DFT results

tetragonal RbSrNb₂O₆ in P4/mmm; r2SCAN meta-GGA; total magnetic moment per formula unit 0.00 μB
Li2Ni3RhO8 in C2/m; r2SCAN+U; net magnetic moment 0.00 μB per formula unit
LiBeAs in P63mc; r2SCAN meta-GGA; total spin moment per formula unit 0.00 μB
tetragonal CuInSiTe₄ in I-4; HSE06 hybrid DFT; magnetic moment per formula unit 0.00 μB
monoclinic SrNi₃Si₄O₁₂ in C2; r2SCAN meta-GGA (remark: another spin order may be lower); total magnetic moment 6.0 μB/formula unit
orthorhombic Mg₂Ag₅Al in Pbam; r2SCAN meta-GGA; M_tot 0.00 μB per formula unit
monoclinic Zr₄NiCuP₂ in Pm; r2SCAN meta-GGA; magnetic moment per formula unit 0.54 μB
monoclinic Rb₅Sb₂P₂ in C2/m; r2SCAN meta-GGA; magnetic moment 0.00 μB per formula unit
tetragonal La₈InBi₅ in I-4; r2SCAN meta-GGA; total magnetic moment 3.75 μB per formula unit
rhombohedral Co₃PtAl₄ in R3; r2SCAN+rVV10 (remark: another spin order may be lower); total spin moment per formula unit 2.43 μB
orthorhombic Sc₂RuFeO₆ in Pmm2; AM05 (remark: doubtful; another spin order may be lower); total spin moment 3.37 μB/formula unit
cubic Li₂PtH₆ (lithium hexahydridoplatinate(IV)) in Fm-3m; r2SCAN meta-GGA; magnetic moment 0.00 μB per formula unit
B2 TiTc; DFT (PBE); magnetic moment per formula unit 0.00 μB
tetragonal Sc₂CoIn₈ in P4/mmm; r2SCAN meta-GGA; total magnetic moment per formula unit 0.00 μ_B
cubic Sr₆HfO₈ in Fm-3m; r2SCAN+rVV10; magnetic moment 0.00 μB per formula unit
orthorhombic YBiIrSe₅ in Pmn2₁; r2SCAN+rVV10; magnetic moment per formula unit 0.00 μB
tetragonal Rb₄Ru₂OCl₁₀ in I4/mmm; r2SCAN+rVV10; net moment 0.00 μB/formula unit
monoclinic CuNbO₃ in C2/c; r2SCAN meta-GGA; net magnetic moment 0.00 μB/formula unit
LuAP (LuAP); r2SCAN+rVV10; total magnetic moment per formula unit 0.00 μB
MnBe2 in Fd-3m; r2SCAN meta-GGA; total magnetic moment 0.00 μB per formula unit
rhombohedral CdTeO₃ (cadmium tellurite) in R-3; r2SCAN+rVV10; magnetic moment per formula unit 0.00 μB
Pd8Au in I4/mmm; DFT (PBE); total spin moment per formula unit 0.00 μB
Zr4CuSi in I422; r2SCAN meta-GGA; total spin moment per formula unit 0.00 μB
cubic CuCr₂O₄ (copper chromite) in Fd-3m; DFT (PBE); M_tot 2.01 μB per formula unit